{"compound": "tetragonal GaCrWO6", "space_group": "P42nm", "method": "r2SCAN+SOC", "magnetic anisotropy constant K [MJ/m³]": -0.046, "MCA energy [meV per magnetic atom]": -0.027}
{"compound": "SrMn(SeO4)2", "space_group": "R-3", "method": "r2SCAN+SOC", "magnetic anisotropy constant K [MJ/m³]": -0.093, "MCA energy [meV per magnetic atom]": -0.092, "spin magnetization μ₀M [T]": 0.37}
{"compound": "tetragonal MnPt9Al2", "space_group": "P4/mmm", "method": "r2SCAN+SOC", "magnetic anisotropy constant K [MJ/m³]": -0.63, "MCA energy [meV per magnetic atom]": -0.70, "spin magnetization μ₀M [T]": 0.30}
{"compound": "tetragonal Ti2VGe", "space_group": "P4/mmm", "method": "r2SCAN+SOC", "magnetic anisotropy constant K [MJ/m³]": 0.19}
{"compound": "orthorhombic CsFe2S3", "space_group": "Cmcm", "method": "r2SCAN+SOC", "magnetic anisotropy constant K [MJ/m³]": 0.096, "MCA energy [meV per magnetic atom]": 0.044}
{"compound": "hexagonal Sc6VBi2", "space_group": "P-62m", "method": "r2SCAN+SOC", "magnetic anisotropy constant K [MJ/m³]": -0.12, "MCA energy [meV per magnetic atom]": -0.17}
{"compound": "monoclinic LiCrSi2O6", "space_group": "C2/c", "method": "r2SCAN+SOC", "magnetic anisotropy constant K [MJ/m³]": 0.022, "MCA energy [meV per magnetic atom]": 0.014}
{"compound": "monoclinic Nb4MnRu5", "space_group": "C2/m", "method": "r2SCAN+SOC", "magnetic anisotropy constant K [MJ/m³]": 0.30, "MCA energy [meV per magnetic atom]": 0.29, "μ₀H_a [T]": 3.5, "dimensionless magnetic hardness (κ)": 2.90, "theoretical (BH)_max [kJ/m³]": 9, "spin magnetization μ₀M [T]": 0.21}
{"compound": "monoclinic Tl2HgMnCl6", "space_group": "C2/m", "method": "r2SCAN+SOC", "magnetic anisotropy constant K [MJ/m³]": 0.016, "MCA energy [meV per magnetic atom]": 0.026}
{"compound": "CuCrZrS4", "space_group": "Imma", "method": "r2SCAN+SOC", "magnetic anisotropy constant K [MJ/m³]": 0.036}
{"compound": "monoclinic AuCrS4", "space_group": "P2/m", "method": "r2SCAN+SOC", "magnetic anisotropy constant K [MJ/m³]": 0.12, "MCA energy [meV per magnetic atom]": 0.090}
{"compound": "tetragonal CrMn5Fe2", "space_group": "I4/mmm", "method": "r2SCAN+SOC", "magnetic anisotropy constant K [MJ/m³]": -1.70, "MCA energy [meV per magnetic atom]": -0.14, "spin magnetization μ₀M [T]": 1.20}
{"compound": "Fe6Pd12Zn", "space_group": "R-3", "method": "r2SCAN+SOC", "magnetic anisotropy constant K [MJ/m³]": -0.29, "MCA energy [meV per magnetic atom]": -0.081, "spin magnetization μ₀M [T]": 1.00}
{"compound": "NiTa3S6", "space_group": "P6322", "method": "r2SCAN+SOC", "magnetic anisotropy constant K [MJ/m³]": -0.13, "MCA energy [meV per magnetic atom]": -0.14}
{"compound": "MgIrAsO6", "space_group": "P-31c", "method": "r2SCAN+SOC", "magnetic anisotropy constant K [MJ/m³]": -4.30}
{"compound": "rhombohedral Ca4MnNb3N8", "space_group": "R-3m", "method": "r2SCAN+SOC", "magnetic anisotropy constant K [MJ/m³]": 0.026, "MCA energy [meV per magnetic atom]": 0.031, "μ₀H_a [T]": 0.24, "dimensionless magnetic hardness (κ)": 0.66, "theoretical (BH)_max [kJ/m³]": 15, "spin magnetization μ₀M [T]": 0.27}